Computed values

When cubic BaSnO₃ (Pm-3m) is calculated with PBEsol, harmonic, the lowest zone-centre optic phonon wavenumber calculated with PBEsol (negative when imaginary) is 121 cm^-1, the GGA-PBEsol frequency of the top Gamma-point phonon excluding the LO shift is 611 cm^-1, the PBEsol frequency of the softest cell-doubling mode (negative values denote imaginary modes) is -51 cm^-1, the PBEsol frequency of the most unstable phonon mode (negative, or 0 if no mode is unstable) is -51 cm^-1, the maximum phonon frequency (PBEsol) is 742 cm^-1 and the octahedral tilt mode frequency (PBEsol, negative if imaginary) is -51 cm^-1. Experimentally, BaSnO3 (Pm-3m) has a highest zone-centre phonon of 723 cm⁻¹ (cubic perovskite, single crystal, LO3 mode, flux-grown, far-IR spectroscopy).